Crystal & Space group & System & Theory & Remark & Result \\
\hline
HgZnSe2 & P-4m2 & electrons & r2SCAN with spin–orbit coupling & The undoped crystal's own electrons and holes change the coefficient by 10 μV/K or more up to 10¹⁸ per cm³ at 600 K and up to 10¹⁸ at 900 K, and the second set's often at heavier doping and lower temperature too. Those values hang on the gap, and on giving electrons and holes the same relaxation time. r2SCAN usually makes a gap too narrow. HSE06 gives these bands a gap of 0.79 eV & absolute Seebeck coefficient S(T = 300 K) at doping level N = 1e+18 cm⁻³ -133 μV K⁻¹; absolute Seebeck coefficient S(T = 300 K) at doping level N = 1e+19 cm⁻³ -45 μV K⁻¹ \\
PdNi$_{3}$Ti$_{2}$HfAs$_{4}$ & Pm, no. 6 & hole carriers & r2SCAN with spin–orbit coupling & The undoped crystal's own electrons and holes change the coefficient by 10 μV/K or more up to 10²⁰ per cm³ at 300 K, up to 10²¹ at 600 K and up to 10²¹ at 900 K, and the second set's often at heavier doping and lower temperature too. Those values, of which some even have their sign reversed, hang on the overlap, and on giving electrons and holes the same relaxation time. r2SCAN can close a real gap. HSE06 gives these bands no gap & absolute Seebeck coefficient S(T = 300 K) at doping level N = 1e+18 cm⁻³ -14 μV K⁻¹; absolute Seebeck coefficient S(T = 300 K) at doping level N = 1e+19 cm⁻³ -13 μV K⁻¹; absolute Seebeck coefficient S(T = 300 K) at doping level N = 1e+20 cm⁻³ 0 μV K⁻¹; absolute Seebeck coefficient S(T = 300 K) at doping level N = 1e+21 cm⁻³ 42 μV K⁻¹ \\